r2SCAN run on PuRu3B2 (P6/mmm) finished: sizes of spin moments (with spin-orbit coupling, Pu) = 4.50 μB, sizes of spin moments (with spin-orbit coupling, Ru) = 0.28 μB, net spin moment (with spin-orbit coupling) = 4.02 μB per formula unit
r2SCAN run on SnTcF6 (No. 148) finished: sizes of spin moments (with spin-orbit coupling, Tc) = 1.73 μB
r²SCAN+U run on Ba2WF8 (No. 12) finished: sizes of spin moments (with spin-orbit coupling, W) = 0.89 μB, net spin moment (with spin-orbit coupling) = 1.96 μB per formula unit
r²SCAN+U run on CrSn(BO3)2 (P-1) finished: sizes of spin moments (with spin-orbit coupling, Cr) = 3.20 μB